Ti6Ge5 in Ibam
functional: r²SCAN
unit cell volume (44 atoms): 697.8 Å³

PbSi5C6 in P31m, trigonal
functional: GFN1-xTB (tight binding)
cell volume (12 atoms): 144.6 Å³

Sr2ZrTiO6 in P4/mmm, tetragonal
functional: GGA-PBEsol
cell volume: 129.8 Å³
number of formula units Z: 1

B2 TiRu in Pm-3m
functional: AM05
volume of the conventional unit cell: 28.14 Å³
number of atoms in the cell: 2
volume per atom: 14.07 Å³

NbS2 in P63mc
functional: rev-vdW-DF2
unit cell volume (6 atoms): 116.2 Å³

Li5ZrP3 in C2/c, monoclinic
functional: PET-OMat-S (machine-learned potential)
unit-cell volume: 641.2 Å³
number of formula units Z: 4
volume per atom: 17.81 Å³

BHS in I-4, tetragonal
functional: r²SCAN
volume of the conventional unit cell: 265.2 Å³
number of formula units Z: 8
volume per atom: 11.05 Å³

filled skutterudite LaFe4Sb12
functional: HSEsol
volume of the conventional unit cell (34 atoms): 758.5 Å³

Cs2Se2 in Pbam
functional: r²SCAN+rVV10
cell volume V: 296.2 Å³
number of atoms in the cell: 8

CaZrGa2Pb2 in Amm2, orthorhombic
functional: GGA-PBE
unit cell volume (12 atoms): 305.2 Å³

Ca4Zn3CdSi4 in Imm2, orthorhombic
functional: r²SCAN
unit cell volume: 521.0 Å³
number of formula units Z: 2

Ag12Sn3Sb in Pmm2, orthorhombic
functional: PET-OMat-S (machine-learned potential)
unit cell volume (16 atoms): 312.8 Å³

CsNaH2I4 in I422
functional: PET-MAD-S 1.6 (machine-learned potential)
cell volume V: 587.5 Å³
number of atoms in the cell: 16

YRu2Si2 in I4/mmm, tetragonal
functional: r²SCAN
unit cell volume: 165.5 Å³
number of atoms in the cell: 10

In2AsB2P5 in I-4m2, tetragonal
functional: PET-OMat-S (machine-learned potential)
remark: doubtful: it relaxed to a cell whose proportions differ from the given one's by over 8%
conventional cell volume (20 atoms): 375.5 Å³

Rb4IrAuC4 in P-3m1
functional: PET-MAD-S 1.6 (machine-learned potential)
unit-cell volume (Z = 1): 262.1 Å³
volume per atom: 26.21 Å³

SnGeO4 in Pmmm, orthorhombic
functional: BLYP
unit cell volume: 144.9 Å³
number of formula units Z: 2

AlGa2N3 in P3m1, trigonal
functional: PET-OMat-S (machine-learned potential)
volume of the conventional unit cell (6 atoms): 68.28 Å³

Sr2Fe3O5 in Cmmm, orthorhombic
functional: r²SCAN
unit cell volume: 274.9 Å³
number of atoms in the cell: 20

ScIn3Si4O14 in R-3m, rhombohedral
functional: r²SCAN
cell volume V (hexagonal axes, 66 atoms): 625.2 Å³
volume per atom: 9.473 Å³

Li4NiHg2Sn in R3m, rhombohedral
functional: GGA-PBEsol
unit cell volume (hexagonal axes, 24 atoms): 385.9 Å³

FeB-type LaSi in Pnma
functional: r²SCAN
volume of the conventional unit cell (Z = 4): 207.4 Å³
volume per atom: 25.92 Å³

ordered RuGe0.5Sn0.5 in P4/mmm, tetragonal
functional: HSE
unit cell volume: 59.38 Å³
number of atoms in the cell: 4

MgZnO2 in P4mm, tetragonal
functional: rev-vdW-DF2
cell volume V: 61.65 Å³
number of formula units Z: 1